Computed values

We ran DFT (r2SCAN) on Ti2Si3 [Fmmm, No. 69] and found that its reflectance (λ = 450 nm) is 46 %, its reflectance (λ = 550 nm) is 48 %, its reflectance (λ = 633 nm) is 51 % and its reflectance (λ = 650 nm) is 51 %.